{"formula": "AlV5O10", "sg": "P-1, #2", "xc": "r2SCAN+U", "density [g/cm³]": 4.58, "energy above competing phases [meV/atom]": 13}
{"formula": "dilead trioxide", "sg": "Pcca, #54", "xc": "r2SCAN meta-GGA", "density [g/cm³]": 9.45, "energy above competing phases [meV/atom]": 73, "cohesive energy [eV/atom]": 3.86, "experiment": "Pb2O3 (monoclinic, P21/c): density 10.05 g/cm³"}
{"formula": "Mn5CH3", "sg": "Cmcm", "xc": "GGA-PBEsol", "density [g/cm³]": 7.74, "states at Fermi level [per eV per atom]": 0.63}
{"formula": "ordered Al0.75In0.25", "sg": "Pm-3m, #221", "xc": "GGA-PBEsol", "density [g/cm³]": 4.359, "mean distance to the nearest neighbour [Å]": 2.976, "lattice constant a [Å]": 4.209, "mean distance from Al to its 12 nearest neighbours [Å]": 2.976, "mean distance from In to its 12 nearest neighbours [Å]": 2.976}
{"formula": "Cr3Si-type Nb3Os", "xc": "r2SCAN meta-GGA", "density [g/cm³]": 11.42, "energy above competing phases [meV/atom]": -60, "cohesive energy [eV/atom]": 7.16, "states at Fermi level [per eV per atom]": 0.65, "experiment": "density 11.59 g/cm³"}
{"formula": "RbKP3", "sg": "Fmmm, #69", "xc": "r2SCAN meta-GGA", "density [g/cm³]": 2.36, "energy above competing phases [meV/atom]": -1, "cohesive energy [eV/atom]": 2.92}
{"formula": "YCo2B2C", "sg": "I4/mmm, #139", "xc": "GGA-PBE", "density [g/cm³]": 6.20, "energy above competing phases [meV/atom]": 29, "cohesive energy [eV/atom]": 6.22, "states at Fermi level [per eV per atom]": 0.70}
{"formula": "RbTlO2", "sg": "P63/mmc, #194", "xc": "r2SCAN+rVV10", "density [g/cm³]": 8.10, "energy above competing phases [meV/atom]": -86, "cohesive energy [eV/atom]": 3.42}